r2SCAN run on rubidium potassium copper silicide (RbKCu4Si2) (R-3m) finished: cell volume (hexagonal axes) = 533.8 Å³, number of formula units Z = 3
r²SCAN+rVV10 run on Rb5Ga12Ge14As8 (F-43m) finished: cell volume = 3795 Å³, number of atoms in the cell = 156